Compound	Symmetry	Theory	Remark	Result
Pt	Fm-3m	PET-OMAD-S (machine-learned potential)	-	unit cell volume 59.99 Å³; number of atoms in the cell 4
Pt2AuSn	Fm-3m	GGA-PBE	-	conventional cell volume (16 atoms) 281.4 Å³; volume per atom 17.59 Å³
HfTe5	Cmcm	r2SCAN+D4	-	volume of the conventional unit cell 819.1 Å³; number of atoms in the cell 24
DySb	Fm-3m	r²SCAN	-	unit-cell volume 236.7 Å³; number of formula units Z 4
Cu12CdZn5Ge5PoSe24	C2	HSE06	-	unit cell volume 2187 Å³; number of formula units Z 2
hexagonal Pd2Si	-	PET-MAD-S 1.6 (machine-learned potential)	-	unit-cell volume 127.2 Å³; number of formula units Z 3
Ba6BiB3S12	P2_1/c	PBE0	-	unit cell volume (88 atoms) 2289 Å³
LuPtIn	F-43m	r²SCAN	-	cell volume (12 atoms) 281.6 Å³; volume per atom 23.47 Å³
hexagonal perovskite Ba5Ta4O15	-	r2SCANh	-	volume of the unit cell 343.2 Å³; number of atoms in the cell 24
Sr2Cu3Al	Cm	HSE06	doubtful: this method may have relaxed the cell to another structure than the given one	unit-cell volume 281.8 Å³; number of atoms in the cell 12
CuZrN2	P3m1	HSE06	-	conventional cell volume (4 atoms) 47.81 Å³; volume per atom 11.95 Å³
ilmenite-type ZnMnO3	-	PBE+U	-	cell volume (hexagonal axes) 308.1 Å³; number of atoms in the cell 30